With DFT-r2SCAN, we obtain for InGaS3 (C2/m) a unit cell volume of 436.8 Å³ and a number of formula units Z of 4.
With DFT-PBE, we obtain for SrMnCu9P4 (C2/m, No. 12) a unit cell volume of 863.4 Å³ and a number of formula units Z of 4.
With vdW-DF-cx, we obtain for CMo2 (P-3m1, No. 164) a unit cell volume (Z = 1) of 37.12 Å³.
With PET-OMat-S (machine-learned potential), we obtain for Ta2NbN3 (P3m1, No. 156) a unit cell volume (Z = 2) of 159.9 Å³.
With r2SCAN+rVV10, we obtain for LaAsTe (P4/nmm, No. 129) a unit cell volume of 169.3 Å³ and a number of atoms in the cell of 6.
With DFT-HSE06, we obtain for ZrCuSi (P63/mmc, No. 194) a unit cell volume of 94.19 Å³, a number of formula units Z of 2 and a volume per atom of 15.70 Å³.
With DFT-r2SCAN, we obtain for Pt3Ni2Cu (P4/mmm, No. 123) (remark: doubtful) a unit cell volume of 79.53 Å³ and a number of atoms in the cell of 6.
Calculations on TaTiHf4Si4 (P4/m, No. 83) with SCAN+rVV10 yield a unit cell volume (Z = 1) of 168.1 Å³.
Calculations on Sn12Ge3IrO31F (Fmm2, No. 42) with DFT-HSE06 yield a unit cell volume (Z = 4) of 2204 Å³ and a volume per atom of 11.48 Å³.
Calculations on CrAl2B2 (Imm2, No. 44) with DFT-PBEsol yield a unit cell volume of 114.2 Å³ and a number of atoms in the cell of 10.
Calculations on Ga7AlP8 (P3m1) with DFT-r2SCAN yield a unit cell volume of 329.1 Å³ and a number of atoms in the cell of 16.
With DFT-PBE, we obtain for Sc7BCl12 (R-3, No. 148) a unit cell volume (hexagonal axes, Z = 3) of 1361 Å³ and a volume per atom of 22.68 Å³.